crystal, symmetry, functional, calculated bandgap energy [eV]
Sr2GeTe2F2, "P-4m2, No. 115", LC-ωPBE, 5.42
SrAu2O4, "I41/a, No. 88", HSE06, 3.26